Calculated properties

r2SCAN + SOC predicts that holes in SrMgP2O7 [P21/c] (remark: The holes are so heavy that they may hop rather than move in bands, which the calculation assumes) has a maximum power factor divided by relaxation time at 300 K of 8.3 ×10¹⁰ W/(m K² s).
DFT-HSE06 predicts that electrons in TbPO4 [I41/amd] has a maximum power factor divided by relaxation time at 300 K of 21 ×10¹⁰ W/(m K² s), a maximum power factor divided by relaxation time at 600 K of 47 ×10¹⁰ W/(m K² s) and a maximum power factor divided by relaxation time at 900 K of 66 ×10¹⁰ W/(m K² s).
HSE06 + SOC predicts that p-type transport in beta-antimony tetroxide [C2/c] has a maximum power factor divided by relaxation time at 300 K of 10 ×10¹⁰ W/(m K² s), a maximum power factor divided by relaxation time at 600 K of 21 ×10¹⁰ W/(m K² s) and a maximum power factor divided by relaxation time at 900 K of 28 ×10¹⁰ W/(m K² s).
HSE06 + SOC gives holes in Sn2O3 [R-3] a maximum S²σ/τ at 600 K for abs(S) ≥ 100 μV/K of 9.5 ×10¹⁰ W/(m K² s) and a maximum S²σ/τ at 900 K for abs(S) ≥ 100 μV/K of 24 ×10¹⁰ W/(m K² s).
r2SCAN + SOC predicts that holes in Ba2Sr2P2O [I4/mmm] (remark: The undoped crystal's own electrons and holes change the coefficient by 10 μV/K or more up to 10¹⁸ per cm³ at 900 K, and the second set's often at heavier doping and lower temperature too. Those values hang on the gap, and on giving electrons and holes the same relaxation time. r2SCAN usually makes a gap too narrow. HSE06 gives these bands a gap of 1.19 eV) has a maximum power factor divided by relaxation time at 600 K of 23 ×10¹⁰ W/(m K² s) and a maximum power factor divided by relaxation time at 900 K of 41 ×10¹⁰ W/(m K² s).
HSE06 + SOC predicts that electrons in Ag6MgF8 [R-3] has a maximum power factor divided by relaxation time at 300 K of 3.0 ×10¹⁰ W/(m K² s), a maximum power factor divided by relaxation time at 600 K of 8.3 ×10¹⁰ W/(m K² s) and a maximum power factor divided by relaxation time at 900 K of 15 ×10¹⁰ W/(m K² s).
HSE06 + SOC predicts that negative charge carriers (e⁻) in Th2N2S [P-3m1] has a maximum power factor divided by relaxation time at 300 K of 6.0 ×10¹⁰ W/(m K² s), a maximum power factor divided by relaxation time at 600 K of 20 ×10¹⁰ W/(m K² s) and a maximum power factor divided by relaxation time at 900 K of 37 ×10¹⁰ W/(m K² s).
r2SCAN + SOC predicts that p-type transport in ZnSnTeO6 [P321] (remark: The holes are so heavy that they may hop rather than move in bands, which the calculation assumes) has a maximum power factor divided by relaxation time at 300 K of 14 ×10¹⁰ W/(m K² s), a maximum power factor divided by relaxation time at 600 K of 16 ×10¹⁰ W/(m K² s) and a maximum power factor divided by relaxation time at 900 K of 15 ×10¹⁰ W/(m K² s).
HSE06 + SOC gives holes in CaAl2Si2O8 [P21] (remark: The holes are so heavy that they may hop rather than move in bands, which the calculation assumes) a maximum power factor divided by relaxation time at 300 K of 6.2 ×10¹⁰ W/(m K² s), a maximum power factor divided by relaxation time at 600 K of 8.2 ×10¹⁰ W/(m K² s) and a maximum power factor divided by relaxation time at 900 K of 9.3 ×10¹⁰ W/(m K² s).
HSE06 + SOC gives negative charge carriers (e⁻) in Cs2UO4 (cesium uranate) [I4/mmm] a maximum power factor divided by relaxation time at 300 K of 7.1 ×10¹⁰ W/(m K² s), a maximum power factor divided by relaxation time at 600 K of 12 ×10¹⁰ W/(m K² s) and a maximum power factor divided by relaxation time at 900 K of 18 ×10¹⁰ W/(m K² s).
HSE06 + SOC gives p-type transport in Hg2ZnS3 (mercury zinc sulfide) [Cmc2_1] a maximum S²σ/τ at 300 K for abs(S) ≥ 100 μV/K of 7.6 ×10¹⁰ W/(m K² s).
r2SCAN + SOC predicts that negative charge carriers (e⁻) in ScGa7N8 (scandium gallium nitride) [Cm] has a maximum power factor divided by relaxation time at 300 K of 1.8 ×10¹⁰ W/(m K² s), a maximum power factor divided by relaxation time at 600 K of 5.1 ×10¹⁰ W/(m K² s) and a maximum power factor divided by relaxation time at 900 K of 9.1 ×10¹⁰ W/(m K² s).
r2SCAN + SOC predicts that p-type transport in three-layer Aurivillius La2Bi2Ti3O12 has a maximum power factor divided by relaxation time at 300 K of 24 ×10¹⁰ W/(m K² s), a maximum power factor divided by relaxation time at 600 K of 46 ×10¹⁰ W/(m K² s) and a maximum power factor divided by relaxation time at 900 K of 55 ×10¹⁰ W/(m K² s).
HSE06 + SOC gives negative charge carriers (e⁻) in Li4SrN2 (lithium strontium nitride) [I4_1/amd] a maximum power factor divided by relaxation time at 300 K of 2.4 ×10¹⁰ W/(m K² s), a maximum power factor divided by relaxation time at 600 K of 10 ×10¹⁰ W/(m K² s) and a maximum power factor divided by relaxation time at 900 K of 21 ×10¹⁰ W/(m K² s).
r2SCAN + SOC gives p-type transport in In6Se7 (indium selenide) [P2_1/m] (remark: The undoped crystal's own electrons and holes change the coefficient by 10 μV/K or more up to 10¹⁹ per cm³ at 300 K, up to 10¹⁹ at 600 K and up to 10²⁰ at 900 K, and the second set's often at heavier doping and lower temperature too. Those values, of which some even have their sign reversed, hang on the gap, and on giving electrons and holes the same relaxation time. r2SCAN usually makes a gap too narrow. HSE06 gives these bands a gap of 0.30 eV) a maximum power factor divided by relaxation time at 300 K of 2.4 ×10¹⁰ W/(m K² s), a maximum power factor divided by relaxation time at 600 K of 5.9 ×10¹⁰ W/(m K² s) and a maximum power factor divided by relaxation time at 900 K of 7.7 ×10¹⁰ W/(m K² s).
r2SCAN + SOC predicts that holes in Tl2Sr(SeO4)2 [R-3m] has a maximum power factor divided by relaxation time at 300 K of 25 ×10¹⁰ W/(m K² s), a maximum power factor divided by relaxation time at 600 K of 33 ×10¹⁰ W/(m K² s) and a maximum power factor divided by relaxation time at 900 K of 33 ×10¹⁰ W/(m K² s).
HSE06 + SOC predicts that p-type transport in La(CN2)F [Cmcm] has a maximum power factor divided by relaxation time at 300 K of 4.7 ×10¹⁰ W/(m K² s), a maximum power factor divided by relaxation time at 600 K of 13 ×10¹⁰ W/(m K² s) and a maximum power factor divided by relaxation time at 900 K of 23 ×10¹⁰ W/(m K² s).
HSE06 + SOC gives negative charge carriers (e⁻) in double perovskite cesium sodium bismuth chloride a maximum power factor divided by relaxation time at 300 K of 7.5 ×10¹⁰ W/(m K² s), a maximum power factor divided by relaxation time at 600 K of 13 ×10¹⁰ W/(m K² s) and a maximum power factor divided by relaxation time at 900 K of 13 ×10¹⁰ W/(m K² s).
r2SCAN + SOC gives holes in luzonite-type InGa3P4 [P-43m] a maximum S²σ/τ at 300 K for abs(S) ≥ 100 μV/K of 15 ×10¹⁰ W/(m K² s).
HSE06 + SOC predicts that negative charge carriers (e⁻) in ilmenite-type TiSnO3 [R-3] has a maximum power factor divided by relaxation time at 300 K of 35 ×10¹⁰ W/(m K² s), a maximum power factor divided by relaxation time at 600 K of 48 ×10¹⁰ W/(m K² s) and a maximum power factor divided by relaxation time at 900 K of 55 ×10¹⁰ W/(m K² s).
r2SCAN + SOC gives p-type transport in InAl3Sb4 (indium aluminum antimonide) [P-43m] (remark: The undoped crystal's own electrons and holes change the coefficient by 10 μV/K or more up to 10¹⁸ per cm³ at 900 K, and the second set's often at heavier doping and lower temperature too. Those values hang on the gap, and on giving electrons and holes the same relaxation time. r2SCAN usually makes a gap too narrow. HSE06 gives these bands a gap of 1.27 eV) a maximum power factor divided by relaxation time at 300 K of 5.6 ×10¹⁰ W/(m K² s), a maximum power factor divided by relaxation time at 600 K of 17 ×10¹⁰ W/(m K² s) and a maximum power factor divided by relaxation time at 900 K of 37 ×10¹⁰ W/(m K² s).
r2SCAN + SOC gives negative charge carriers (e⁻) in RbAlF4 (rubidium tetrafluoroaluminate) [P4/mbm] a maximum power factor divided by relaxation time at 300 K of 3.0 ×10¹⁰ W/(m K² s), a maximum power factor divided by relaxation time at 600 K of 8.3 ×10¹⁰ W/(m K² s) and a maximum power factor divided by relaxation time at 900 K of 15 ×10¹⁰ W/(m K² s).
r2SCAN + SOC gives holes in Ag2Al2SeS3 [C2] a maximum power factor divided by relaxation time at 300 K of 26 ×10¹⁰ W/(m K² s), a maximum power factor divided by relaxation time at 600 K of 32 ×10¹⁰ W/(m K² s) and a maximum power factor divided by relaxation time at 900 K of 32 ×10¹⁰ W/(m K² s).
r2SCAN + SOC predicts that holes in Cu2HgSiSe4 [Pmn21] (remark: The undoped crystal's own electrons and holes change the coefficient by 10 μV/K or more up to 10¹⁹ per cm³ at 600 K and up to 10²⁰ at 900 K, and the second set's often at heavier doping and lower temperature too. Those values, of which some even have their sign reversed, hang on the gap, and on giving electrons and holes the same relaxation time. r2SCAN usually makes a gap too narrow. HSE06 gives these bands a gap of 1.01 eV) has a maximum power factor divided by relaxation time at 300 K of 8.5 ×10¹⁰ W/(m K² s), a maximum power factor divided by relaxation time at 600 K of 27 ×10¹⁰ W/(m K² s) and a maximum power factor divided by relaxation time at 900 K of 42 ×10¹⁰ W/(m K² s).